Computed values

LiCoBO3 [P-1] by PBEsol, harmonic → ratio of the lowest phonon gap's upper edge to its lower (1 if there is no gap) by PBEsol 1.11, zero-point energy by PBEsol 90.3 meV per atom, vibrational entropy at 298 K by PBEsol 96.6 J/(mol K)
KAu3S2 [P-3m1], element: K by r2SCAN, harmonic → ratio of the lowest phonon gap's upper edge to its lower (1 if there is no gap) by r2SCAN 2.64, zero-point energy by r2SCAN 24.8 meV per atom, vibrational entropy at 298 K by r2SCAN 288.0 J/(mol K), mean frequency of K's vibrations by r2SCAN 54 cm⁻¹, mean force constant of K by r2SCAN 7 N/m, root-mean-square displacement of K along one axis at 0 K by r2SCAN 0.0928 Å
LaB3O6 [C2/c] by r2SCAN+rVV10, harmonic → ratio of the lowest phonon gap's upper edge to its lower (1 if there is no gap) by r2SCAN 1.01, zero-point energy by r2SCAN 111.1 meV per atom, vibrational entropy at 298 K by r2SCAN 137 J/(mol K)
L12 Pt3Pb by PET-OMAD-S (machine-learned potential) → lowest optical phonon at the zone centre (negative if imaginary) 83.34 cm⁻¹, mean linear thermal expansion coefficient at 300 K 14.21 10⁻⁶/K, mean Grüneisen parameter at 300 K 3.287, heat capacity at constant pressure at 300 K 101.96 J/(mol K), entropy at 298.15 K 185.08 J/(mol K)
ZrSc2B6 [R-3m, No. 166] by PET-OMAD-S (machine-learned potential) → mean linear thermal expansion coefficient at 300 K 5.484 10⁻⁶/K, mean Grüneisen parameter at 300 K 1.157, heat capacity at constant pressure at 300 K 147.78 J/(mol K), entropy at 298.15 K 105.21 J/(mol K)
K2HgSnTe4 [I-42m] by PET-OMAD, quasi-harmonic to first order, at constant pressure (on a structure that the potential relaxed and DFT didn't) → heat capacity at constant pressure at 300 K by a learned potential 204.8 J/(mol K)
perovskite-type ScRh3B by DFT-PBEsol → lowest optical phonon at the zone centre (negative if imaginary) 133.5 cm⁻¹, mean linear thermal expansion coefficient at 300 K 7.545 10⁻⁶/K, mean Grüneisen parameter at 300 K 1.864, heat capacity at constant pressure at 300 K 109.30 J/(mol K), entropy at 298.15 K 137.90 J/(mol K)
L10 PdAu [P4/mmm, No. 123] by DFT-PBEsol → mean linear thermal expansion coefficient at 300 K 11.27 10⁻⁶/K, mean Grüneisen parameter at 300 K 2.507, heat capacity at constant pressure at 300 K 50.46 J/(mol K), entropy at 298.15 K 79.80 J/(mol K)